DFT results

[r2SCAN] Sc2Pt contact to 4H-SiC (000-1): interfacial energy = 1.07 J/m^2
[r2SCAN] NiGe on BAs(001): interfacial energy = 1.04 J/m^2
[r2SCAN] V contact to GaN (10-10): interfacial energy = -0.01 J/m^2
[r2SCAN] IrSn2 on AlSb(110): interfacial energy = 0.54 J/m^2